Na3Au2InO4 in No. 23; DFT-r2SCAN; volume of the conventional unit cell (20 atoms): 339.0 Å³
rocksalt BaSe in No. 225; AM05; volume of the conventional unit cell (8 atoms): 286.2 Å³; volume per atom: 35.78 Å³
Ga4Al2SbAs5 in C2; DFT-HSE06; volume of the conventional unit cell (Z = 2): 464.6 Å³
Hf2SnS6 in No. 2; vdW-DF-cx; volume of the conventional unit cell: 198.2 Å³; number of formula units Z: 1; volume per atom: 22.02 Å³
SrMgSnSe4 in Fdd2; DFT-PBE; volume of the conventional unit cell: 6684 Å³; number of atoms in the cell: 224
NbSnPtS6 in No. 156; r2SCAN+rVV10; volume of the conventional unit cell: 184.9 Å³; number of formula units Z: 1
ordered MoS0.5Se0.5Te in No. 156; rVV10; volume of the conventional unit cell (12 atoms): 276.1 Å³
Ga4TeSe2S in P3m1; PET-MAD-S 1.6+D3(BJ) (machine-learned potential); volume of the conventional unit cell: 199.4 Å³; number of formula units Z: 1